{"formula": "RbSbAs₂O₈", "sg": "#148", "xc": "r2SCAN + SOC", "SOC-induced valence-band spin splitting [meV]": 0.00, "valence-band spin-splitting strength α_v [eV Å]": 0.00, "SOC-induced conduction-band spin splitting [meV]": 0.00, "k-linear conduction-band spin-splitting coefficient [eV Å]": 0.00}
{"formula": "cesium vanadium iodide (CsVI₃)", "sg": "#194", "xc": "r2SCAN+U+rVV10", "first-neighbor distance r(V–I) [Å]": 2.86, "first-neighbor distance r(Cs–I) [Å]": 4.05}
{"formula": "intermetallic Rh₂ZrSn", "sg": "#59", "xc": "DFT-r2SCAN", "mean Bader atomic volume of rhodium [Å3]": 18.8, "mean Bader atomic volume of zirconium [Å3]": 12.8, "mean Bader atomic volume of tin [Å3]": 17.6}
{"formula": "hexagonal V₂AlC(0001) grown on cubic BaZrO₃(100)", "xc": "r2SCAN+rVV10", "shortest nearest-neighbour distance across the interface [Å]": 2.05, "interface dipole potential [eV]": 2.60}
{"formula": "Ag₂TlSbCl₆", "sg": "#148", "xc": "r2SCAN+rVV10", "V_zz(Tl) [×10²¹ V/m²]": 2.53, "quadrupole asymmetry parameter for thallium": 0.00, "V_zz(Ag) [×10²¹ V/m²]": -0.51, "quadrupole asymmetry parameter for silver": 0.00, "V_zz(Sb) [×10²¹ V/m²]": -0.013, "quadrupole asymmetry parameter for antimony": 0.00}
{"formula": "magnesium cadmium zinc sulfide (Mg₃Cd₂ZnS₆)", "sg": "#156", "xc": "DFT-HSE06", "theoretical band gap [eV]": 2.82}
{"formula": "intermetallic Fe₃Pd₄Cu", "sg": "#123", "xc": "DFT-r2SCAN", "volume magnetization μ_0M [T]": 1.15, "DOS spin polarization at E_F [%]": -58}
{"formula": "GeO (germanium(II) oxide)", "sg": "#29", "case": "Ni substitutional on Ge", "xc": "r2SCAN+rVV10 with HSE06 band edges", "full width at half maximum of the emission band at 300 K for hole capture at charge -2 [eV]": 0.43}
{"formula": "CoSbP", "sg": "#14", "xc": "DFT-r2SCAN", "theoretical band gap [eV]": 0.19}
{"formula": "lanthanum copper nickel antimonide (La₂CuNiSb₂)", "sg": "#187", "xc": "PET-OMat-S (machine-learned potential)", "formation enthalpy [eV/atom]": -0.84}
{"formula": "tetragonal LaSF(001) grown on hexagonal CdS(10-10)", "xc": "r2SCAN+rVV10", "work of separation per unit area [J m-2]": 0.574, "shortest nearest-neighbour distance across the interface [Å]": 2.67, "interface dipole potential [eV]": -0.456}
{"formula": "BeCu₂SiTe₄", "sg": "#121", "xc": "HSE06 + SOC", "intrinsic σ/τ at 300 K [×10¹⁸ per Ω m s]": 4.5e-06, "intrinsic σ/τ at 600 K [×10¹⁸ per Ω m s]": 0.0065, "intrinsic σ/τ at 900 K [×10¹⁸ per Ω m s]": 0.10}
{"formula": "Ba₂GeO₄ (barium orthogermanate)", "sg": "#14", "xc": "DFT-r2SCAN", "elastic constant C46 [GPa]": -3.3}
{"formula": "PuLaO₂Br₂", "sg": "#99", "xc": "r2SCAN+rVV10", "effective mass of electrons in the (001) plane [m0]": 3.8}
{"formula": "Cs3PdH5", "sg": "P4/mbm", "case": "electrons", "xc": "HSE06 + SOC", "thermoelectric power (TEP) at 600 K with doping of 1e+18 per cubic centimetre [μV K⁻¹]": -646, "thermoelectric power (TEP) at 600 K with doping of 1e+19 per cubic centimetre [μV K⁻¹]": -449, "thermoelectric power (TEP) at 600 K with doping of 1e+20 per cubic centimetre [μV K⁻¹]": -256, "thermoelectric power (TEP) at 600 K with doping of 1e+21 per cubic centimetre [μV K⁻¹]": -102}
{"formula": "Zn3Mo2O9", "sg": "P21/m", "case": "neutral Zn vacancy, site 2a at 0 0 0, Zn-rich", "xc": "DFT-r2SCAN", "unrelaxed E_form [eV]": 6.88, "change in net magnetic moment [μ_B]": 2}
{"formula": "Pt/BP(001) Schottky contact", "xc": "r2SCAN with HSE06 band edges", "remark": "this method failed a lab check: a barrier's change between two contacts on one III–V crystal; this method failed a lab check: a barrier's change between two nitrides or other such compounds on Si or Ge", "n-type SBH [eV]": 1.37, "p-type SBH [eV]": 0.579}
{"formula": "barium lead chloride (Ba₃Pb₂Cl₁₀)", "sg": "#166", "xc": "r2SCAN+rVV10 shifted to the HSE06 gap", "direct optical absorption onset E_onset at 1 μm⁻¹ [eV]": 5.07, "theoretical absorption threshold measured from the band-gap energy [eV]": 0.13, "direct optical absorption onset E_onset at 10 μm⁻¹ [eV]": 5.34, "direct-transition absorption coefficient α(589 nm) [per μm]": 0.00, "ideal solar conversion efficiency of a 0.5 micron thick PV cell without phonon-assisted absorption [%]": 0.0}
{"formula": "intermetallic Mg₄RhCu₃", "sg": "#123", "xc": "DFT-r2SCAN", "DOS within ~0.4 eV of E_F [states/eV per atom]": 0.381}
{"formula": "titanium nitride (Ti₄N₅)", "sg": "#87", "xc": "DFT-PBEsol", "cell volume per atom [Å³ per atom]": 10.0}
{"formula": "Er2SbSe", "sg": "R-3m", "xc": "mBEEF", "formation enthalpy [eV/atom]": -1.59}
{"formula": "zirconium titanium copper oxide (ZrTi₂CuO)", "sg": "#140", "xc": "SevenNet-l3i5 (machine-learned potential)", "formation enthalpy [eV/atom]": -1.18}
{"formula": "In2HfTi2Mo4S14", "sg": "P312", "case": "double counting: fixed, bands: pbesol, kelvin: 600", "xc": "PBEsol+DMFT at 600 K with a fixed double counting, paramagnetic", "paramagnetic DMFT band gap [eV]": 0.0, "DMFT quasiparticle mass enhancement m*/m_b": 1.37, "linear specific-heat coefficient γ (DMFT, per f.u.) [mJ/(mol K²)]": 20.3, "largest persistent on-site moment along one axis in the paramagnetic DMFT solution [μ_B]": 0.38, "maximum instantaneous local moment along a single axis (DMFT) [μ_B]": 1.52}
{"formula": "potassium hafnium selenide (K₂HfSe₃)", "sg": "#63", "xc": "DFT-HSE06", "theoretical band gap [eV]": 2.16}
{"formula": "lithium gold sulfide (LiAuS)", "sg": "#70", "xc": "r2SCAN shifted to the HSE06 gap", "n_a(589 nm)": 2.77, "n_b(589 nm)": 2.81, "c-axis refractive index at 589 nm": 2.68}
{"formula": "beta-Ga2O3", "sg": "C2/m", "case": "Ca on Ga's site next to Ti on Ga's site", "xc": "PBE0", "remark": "at or just beyond a band edge in HSE06", "charge-state transition level (-1/0) referenced to the VBM [eV]": 4.61, "charge-state transition level (-1/0) under the CBM [eV]": 0.30}
{"formula": "PdS (palladium(II) sulfide)", "sg": "#131", "xc": "PBEsol+DMFT", "maximum dynamically screened moment of a d shell in the paramagnetic state [μ_B]": 0.005, "maximum instantaneous local moment of a d shell [μ_B]": 0.842}
{"formula": "lithium beryllium chloride (Li₂BeCl₄)", "sg": "#31", "xc": "r2SCAN0", "theoretical direct gap E_g^dir [eV]": 8.84, "theoretical density [g/cm^3]": 1.83}
{"formula": "magnesium hafnium arsenide (MgHfAs₂)", "sg": "#166", "xc": "DFT-r2SCAN", "reflectance dip wavelength [nm]": 430, "reflectivity at the dip [%]": 28}
{"formula": "Zr2Au3Al", "sg": "Fmmm", "xc": "DFT-r2SCAN", "imaginary part of the interband dielectric function at 3 eV": 11, "imaginary part of the interband dielectric function at 5 eV": 9.4}
{"formula": "Ge6SiC", "sg": "Pm", "xc": "optB86b-vdW", "theoretical band gap [eV]": 0.00}
{"formula": "Cu2InBS4", "sg": "I-4", "xc": "DFT-r2SCAN", "remark": "without LO-TO splitting", "top zone-centre optical mode [cm^-1]": 583}